First-principles data

| compound | space group | system | theory | cubic anharmonicity of the forces at classical thermal amplitudes as a percentage of the harmonic term | four-phonon share of heat-carrying phonon scattering in per cent | tunnelling contribution as a percentage of thermal conductivity |
|---|---|---|---|---|---|---|
| IrS2 | Pnma | at 300 K | r2SCAN | 11 | 2 | 1 |